SeTeW (space group P-3m1) | rVV10 | unit cell volume: 143.5 Å³ | number of atoms in the cell: 6
arsenic selenide (space group P2_1/c) | HSE06+D3 | unit cell volume (Z = 4): 474.4 Å³
SnAs2O7 (space group P63/m) | r²SCAN | unit cell volume (Z = 2): 308.9 Å³
BiGeRb (space group P6_3mc) | N12 | unit cell volume (6 atoms): 218.7 Å³ | volume per atom: 36.45 Å³
CsCl-type LaAg (space group Pm-3m) | r²SCAN | unit cell volume (2 atoms): 55.51 Å³
cesium tellurate (space group I4/mmm) | r²SCAN | unit cell volume (Z = 2): 255.4 Å³
VNbO4 (vanadium niobium oxide) (space group Cmmm) | PET-OMat-S (machine-learned potential) | unit cell volume: 139.5 Å³ | number of formula units Z: 2
Ca2FeNpO6 (calcium iron neptunium oxide) (space group P-1) | r2SCAN+U | unit cell volume: 130.8 Å³ | number of atoms in the cell: 10
In7As2Sb5 (space group R3m) | GGA-PBEsol | unit cell volume (hexagonal axes, Z = 3): 1376 Å³ | volume per atom: 32.76 Å³
AsBa4I5 (space group Immm) | SOGGA | unit cell volume (20 atoms): 881.6 Å³ | volume per atom: 44.08 Å³
Gd2TiAlO6 (gadolinium titanium aluminum oxide) (space group P4/mmm) | SevenNet-l3i5 (machine-learned potential) | unit cell volume (10 atoms): 111.8 Å³
SrGaAlS4 (strontium gallium aluminum sulfide) (space group P4/nbm) | HSE | unit cell volume (14 atoms): 334.3 Å³ | volume per atom: 23.88 Å³
GaInNSb (space group P3m1) | GGA-PBE | unit cell volume: 168.6 Å³ | number of formula units Z: 2 | volume per atom: 21.07 Å³
α-tungsten diphosphide | MACE-MPA-0 (machine-learned potential) | unit cell volume (Z = 4): 178.7 Å³
T2-Al2C2Mg | r²SCAN | unit cell volume (5 atoms): 56.76 Å³
La2CuZrS6 (lanthanum copper zirconium sulfide) (space group Fm-3m) | GGA-PBEsol | unit cell volume: 843.0 Å³ | number of atoms in the cell: 40
Sc2Ir5InB2 (space group P4/mbm) | r²SCAN | unit cell volume (20 atoms): 280.8 Å³
Li2TlAlS4 (space group Pmn21) | r2SCAN+rVV10 | unit cell volume: 341.3 Å³ | number of formula units Z: 2
HfSe4 (hafnium selenide) (space group P4/mcc) | r²SCAN | unit cell volume (Z = 2): 248.5 Å³
Pt-Ni-Pb compound PtNi3Pb4 (space group R3m) | MACE-MPA-0 (machine-learned potential) | unit cell volume (hexagonal axes, 24 atoms): 477.0 Å³
MgY2O4 (magnesium yttrium oxide) (space group I4/mmm) | PET-OMat-S (machine-learned potential) | unit cell volume (14 atoms): 171.1 Å³
Ga2Li2SSeTe2 (space group P1) | GGA-PBEsol | unit cell volume: 200.4 Å³ | number of atoms in the cell: 8
Hf7AuC5 (space group Cmcm) | r²SCAN | unit cell volume: 749.3 Å³ | number of formula units Z: 4
TaRhP (tantalum rhodium phosphide) (space group Pnma) | r²SCAN | unit cell volume (Z = 4): 168.8 Å³ | volume per atom: 14.07 Å³